Simulation summary

We ran r2SCAN+rVV10 on K2LaPaTe4 (P2/m) and found that its cell volume (8 atoms) is 296.7 Å³ and its volume per atom is 37.09 Å³.
We ran vdW-DF-cx on ordered ReSe0.5S1.5 (P-1) and found that its unit cell volume (24 atoms) is 449.8 Å³ and its volume per atom is 18.74 Å³.
When V2Nb2C3 (vanadium niobium carbide) (C2/m) is calculated with PBEsol, the conventional cell volume is 153.2 Å³, the number of formula units Z is 2 and the volume per atom is 10.94 Å³.
We ran PBEsol on Sr2RuH6 (Fm-3m) and found that its unit cell volume is 425.2 Å³ and its number of atoms in the cell is 36.
We ran r2SCAN+rVV10 on TlMn2CrO6 (P-1) and found that its unit cell volume is 258.6 Å³, its number of atoms in the cell is 20 and its volume per atom is 12.93 Å³.
When La16Ni7CoO32 (lanthanum nickel cobalt oxide) (P2/m) is calculated with r2SCAN+U, the volume of the unit cell is 767.8 Å³, the number of formula units Z is 1 and the volume per atom is 13.71 Å³.
We ran r2SCAN on Nb2PdNiZn2In2 (P-4m2) and found that its cell volume V is 129.9 Å³ and its number of formula units Z is 1.
We ran r2SCAN on RbAgBi2O4 (rubidium silver bismuth oxide) (C2/m) and found that its unit cell volume is 336.3 Å³ and its number of formula units Z is 2.
We ran r2SCAN on LaRuAsO (P4/nmm) and found that its unit-cell volume (Z = 2) is 145.8 Å³.
When Zr2InC MAX phase is calculated with PBEsol, the unit cell volume is 142.6 Å³ and the number of atoms in the cell is 8.
When PdGa2 (I4/mcm) is calculated with r2SCAN, the cell volume V is 196.2 Å³ and the number of atoms in the cell is 12.
We ran HSE06 on Ca3Cu12NiSn16O48 (Fmm2) and found that its unit-cell volume is 3590 Å³ and its number of formula units Z is 4.
When NaHTe (P4/nmm) is calculated with r2SCAN+D3(BJ), the unit cell volume is 152.4 Å³ and the number of atoms in the cell is 6.
We ran r2SCAN+D3(BJ) on C8O4S2 (Pca2_1) and found that its cell volume V (56 atoms) is 789.8 Å³ and its volume per atom is 14.10 Å³.
When AuAl intermetallic (P4/nmm) is calculated with r2SCAN, the unit cell volume is 67.01 Å³, the number of atoms in the cell is 4 and the volume per atom is 16.75 Å³.
When TaWMn3Si (P63mc) is calculated with r2SCAN, the volume of the conventional unit cell (Z = 2) is 157.0 Å³.